Calculated properties

Q: What does r2SCAN give for TiCoNi₂ in P4/mmm, #123?
A: The total spin moment is 0.8 μB/formula unit.

Q: What does vdW-DF3-opt2 give for lawrencite (ferrous chloride) in R-3m, #166 (remark: in its own antiferromagnetic order)?
A: The total spin moment is 0.00 μB/formula unit.

Task: estimate the r2SCAN+rVV10 result for Sr₂HfS₄ in I4/mmm, #139.
Answer: total spin moment 0.00 μB/formula unit

Task: estimate the r2SCAN result for hafnium oxysulfide in P2₁3, #198.
Answer: total spin moment 0.00 μB/formula unit

Task: estimate the r2SCAN result for Na₃Li₂CoF₈ in R-3m, #166 (remark: another spin order may be lower).
Answer: total spin moment 4.00 μB/formula unit

Q: What does PBEsol+SOC give for CsKMoBr₆ in F-43m, #216 (remark: another spin order may be lower)?
A: The total spin moment is 1.99 μB/formula unit.

Task: estimate the r2SCAN result for Ba₆V₄SeS₁₅ in R3m, #160.
Answer: total spin moment 0.00 μB/formula unit

Task: estimate the r2SCAN+rVV10 result for SrPrCuSe₃ in Pnma, #62 (remark: 4f moments left out).
Answer: total spin moment 0.00 μB/formula unit